amorphous lanthanum-silicon-oxygen (18.2 at.% La, 18.2 at.% Si and 63.6 at.% O), nitrogen interstitial (N<sub>i</sub>), mean over sites / hybrid DFT (HSE06) (remark: this method missed its lab check; a learned potential made the glass) / vertical level above valence band (charge -3 to -2) 1.36 eV / vertical level below conduction band (charge -3 to -2) 4.49 eV
amorphous aluminum-hafnium-oxygen (25 at.% Al, 12.5 at.% Hf and 62.5 at.% O), vacant aluminum site (VAl), mean over sites / hybrid DFT (HSE06) (remark: this method missed its lab check; a learned potential made the glass; only 3 of 6 sites gave a value) / vertical level above valence band (charge -3 to -2) 0.67 eV / vertical level below conduction band (charge -3 to -2) 5.08 eV